LaNiSb [P6<sub>3</sub>/mmc] by DFT (r2SCAN) => field gradient Vzz (La) -2.89 ×10²¹ V/m², field gradient's asymmetry (La) 0.00, quadrupole coupling size (La) 14.4 MHz, highest NQR line (La) 3.09 MHz, field gradient Vzz (Ni) 5.14 ×10²¹ V/m², field gradient's asymmetry (Ni) 0.00
FeRh<sub>12</sub>B<sub>6</sub> [Im-3] by DFT (r2SCAN) => field gradient Vzz (Fe) 0.00 ×10²¹ V/m², field gradient Vzz (Rh) -2.83 ×10²¹ V/m², field gradient's asymmetry (Rh) 0.41, field gradient Vzz (B) -0.39 ×10²¹ V/m², field gradient's asymmetry (B) 0.88, quadrupole coupling size (B) 0.382 MHz
CaMg<sub>9</sub>Al<sub>3</sub> [C2/m] by DFT (r2SCAN) => field gradient Vzz (Ca) -0.91 ×10²¹ V/m², field gradient's asymmetry (Ca) 0.39, quadrupole coupling size (Ca) 0.902 MHz, highest NQR line (Ca) 0.190 MHz
Zr<sub>3</sub>Ru<sub>3</sub>Ge<sub>2</sub>Si [P-62m] by DFT (r2SCAN) => field gradient Vzz (Si) -1.58 ×10²¹ V/m², field gradient's asymmetry (Si) 0.00
CaAs4 [P41212] by r²SCAN+rVV10 => field gradient Vzz (Ca) 3.68 ×10²¹ V/m², field gradient's asymmetry (Ca) 0.07, quadrupole coupling size (Ca) 3.63 MHz, highest NQR line (Ca) 0.778 MHz
Cs2NpO2S2 [C2/m] by r²SCAN+rVV10 => field gradient Vzz (Cs) 4.63 ×10²¹ V/m², field gradient's asymmetry (Cs) 0.49, quadrupole coupling size (Cs) 0.384 MHz, highest NQR line (Cs) 0.080 MHz, field gradient Vzz (O) 2.13 ×10²¹ V/m², field gradient's asymmetry (O) 0.35
Co<sub>2</sub>NiZnC [P4/mmm] by DFT (r2SCAN) => field gradient Vzz (Co) -6.09 ×10²¹ V/m², field gradient's asymmetry (Co) 0.17, quadrupole coupling size (Co) 61.8 MHz, highest NQR line (Co) 13.2 MHz, field gradient Vzz (Ni) 1.63 ×10²¹ V/m², field gradient's asymmetry (Ni) 0.00
RbLiMn<sub>2</sub>I<sub>8</sub> [P-3] by r²SCAN+U+rVV10 => field gradient Vzz (Rb) -0.07 ×10²¹ V/m², field gradient's asymmetry (Rb) 0.00, quadrupole coupling size (Rb) 0.233 MHz, highest NQR line (Rb) 0.116 MHz, field gradient Vzz (Li) 0.00 ×10²¹ V/m², field gradient Vzz (Mn) 0.08 ×10²¹ V/m²
CdCrPuO6 [P-31c] by r²SCAN+U => field gradient Vzz (Cd) -1.18 ×10²¹ V/m², field gradient's asymmetry (Cd) 0.00, field gradient Vzz (Cr) -0.088 ×10²¹ V/m², field gradient's asymmetry (Cr) 0.00, quadrupole coupling size (Cr) 0.320 MHz, highest NQR line (Cr) 0.160 MHz
Sc<sub>2</sub>PtGa [P2<sub>1</sub>/m] by DFT (r2SCAN) => field gradient Vzz (Ga) 9.28 ×10²¹ V/m², field gradient's asymmetry (Ga) 0.06, quadrupole coupling size (Ga) 38.4 MHz, highest NQR line (Ga) 19.2 MHz
Tl<sub>2</sub>BeBr<sub>4</sub> [P2<sub>1</sub>/m] by r²SCAN+rVV10 => field gradient Vzz (Be) 0.05 ×10²¹ V/m², field gradient's asymmetry (Be) 0.20, quadrupole coupling size (Be) 0.064 MHz, highest NQR line (Be) 0.032 MHz
Zn<sub>2</sub>Ga<sub>4</sub>Al [R-3m] by DFT (r2SCAN) => field gradient Vzz (Zn) -0.88 ×10²¹ V/m², field gradient's asymmetry (Zn) 0.00, quadrupole coupling size (Zn) 2.58 MHz, highest NQR line (Zn) 0.775 MHz, field gradient Vzz (Al) 0.76 ×10²¹ V/m², field gradient's asymmetry (Al) 0.00